Computed values

Within r2SCAN meta-GGA, Cu$_2$SiS$_3$ (Imm2) is found to have an average QTAIM atomic volume of Cu of 13.3 Å3, an average QTAIM atomic volume of Si of 6.7 Å3 and an average QTAIM atomic volume of S of 23.8 Å3.